Simulation summary

Compound	Space group	Theory	Remark	Result
monoclinic SrP$_{2}$O$_{6}$	P2$_{1}$/c, No. 14	r2SCAN+rVV10	-	unit-cell volume (18 atoms) 251.6 Å³
LaVS4	I41/a	DFT-PBEsol	-	cell volume V 547.5 Å³; number of formula units Z 4
tetragonal CsRb$_{2}$RhO$_{4}$	I$\bar{4}$m2, No. 119	SevenNet-0 (machine-learned potential)	-	cell volume V (16 atoms) 359.2 Å³; volume per atom 22.45 Å³
orthorhombic Pt$_{2}$InSb	Pmn2$_{1}$, No. 31	r2SCAN+rVV10	-	unit cell volume (Z = 2) 154.6 Å³
tetragonal HfRuPtSi$_{2}$	I$\bar{4}$m2, No. 119	DFT-r2SCAN	-	cell volume V (10 atoms) 153.8 Å³
tetragonal Ru$_{8}$Ga	I4/mmm, No. 139	r2SCAN+rVV10	-	unit cell volume 244.2 Å³; number of atoms in the cell 18
MoP2	Cmc21	r2SCAN+D3(BJ)	-	volume of the unit cell (12 atoms) 174.2 Å³; volume per atom 14.52 Å³
orthorhombic KSbO$_{3}$	Pnma, No. 62	PET-OMAD-S (machine-learned potential)	doubtful	unit cell volume 252.8 Å³; number of formula units Z 4
tetragonal ordered W$_{0.25}$Mo$_{0.75}$	P4/mmm, No. 123	DFT-r2SCAN	-	cell volume V 62.76 Å³; number of atoms in the cell 4
cubic ScZrW$_{4}$	F$\bar{4}$3m, No. 216	SCAN	-	unit cell volume 433.7 Å³; number of formula units Z 4; volume per atom 18.07 Å³
TiMoNi2Si4	P2/m	DFT-PBE	-	unit cell volume 107.1 Å³; number of formula units Z 1
rhombohedral Sn$_{2}$ZrSiO$_{6}$	R3, No. 146	r2SCAN+rVV10	-	unit-cell volume (hexagonal axes) 457.4 Å³; number of formula units Z 3
cubic SiSe$_{2}$	Pa$\bar{3}$, No. 205	DFT (LDA)	-	unit cell volume 224.9 Å³; number of formula units Z 4
Zn4SiGe3O12	Cm	DFT-r2SCAN	-	unit-cell volume 520.6 Å³; number of atoms in the cell 40
hcp Ar	-	r2SCAN+D3(BJ)	doubtful: two programs disagree under rVV10	unit cell volume (2 atoms) 74.29 Å³
triclinic AuV$_{2}$O$_{6}$	P$\bar{1}$, No. 2	r2SCAN+U	-	unit cell volume 122.5 Å³; number of formula units Z 1; volume per atom 13.61 Å³
ZnY2GeO6	R-3	DFT-r2SCAN	-	volume of the conventional unit cell (hexagonal axes, 30 atoms) 334.1 Å³
Cu2GaAlSe2S2	C2	DFT-r2SCAN	-	conventional cell volume 320.5 Å³; number of formula units Z 2; volume per atom 20.03 Å³
GaSb	-	DFT-PBE	-	volume of the conventional unit cell 243.6 Å³; number of atoms in the cell 8
SnGe2SiO8	Immm	DFT-r2SCAN	-	unit cell volume 459.7 Å³; number of formula units Z 4
monoclinic La$_{4}$ScSbSe$_{2}$	P2/m, No. 10	DFT-r2SCAN	-	unit cell volume 250.3 Å³; number of atoms in the cell 8; volume per atom 31.28 Å³
monoclinic NaZnB$_{2}$O$_{4}$F	P2$_{1}$, No. 4	r2SCAN+rVV10	-	cell volume 199.4 Å³; number of atoms in the cell 18
Ti2MoGeC	Cmcm	DFT-PBEsol	-	unit cell volume (20 atoms) 266.0 Å³; volume per atom 13.30 Å³
tetragonal VMoRu	P4/nmm, No. 129	DFT-r2SCAN	-	unit cell volume (6 atoms) 85.20 Å³
hexagonal ordered W$_{0.25}$Mo$_{0.75}$S$_{2}$	P$\bar{6}$m2, No. 187	rVV10	-	volume of the unit cell 222.6 Å³; number of atoms in the cell 12; volume per atom 18.55 Å³
monoclinic Sr$_{4}$Nb$_{2}$O$_{9}$	C2/c, No. 15	DFT-r2SCAN	-	unit cell volume 1718 Å³; number of formula units Z 8
tetragonal KNaLi$_{2}$Se$_{2}$	P4mm, No. 99	r2SCAN+D3(BJ)	-	unit cell volume 130.3 Å³; number of atoms in the cell 6
orthorhombic Zr$_{2}$N	Pmmn, No. 59	DFT-r2SCAN	-	unit cell volume 97.98 Å³; number of atoms in the cell 6
cubic La$_{3}$Rh$_{3}$Bi$_{4}$	I$\bar{4}$3d, No. 220	r2SCAN+rVV10	-	unit cell volume (Z = 4) 1024 Å³; volume per atom 25.60 Å³
tetragonal TlCuCd$_{2}$Sb$_{2}$Se$_{2}$S$_{4}$	I$\bar{4}$, No. 82	DFT-r2SCAN	-	volume of the conventional unit cell 1268 Å³; number of atoms in the cell 48
BaMgGe	Pnma	DFT-r2SCAN	-	cell volume V 343.1 Å³; number of atoms in the cell 12
tetragonal Zr$_{2}$N$_{2}$O	I4/mmm, No. 139	DFT-r2SCAN	-	unit cell volume (Z = 2) 178.3 Å³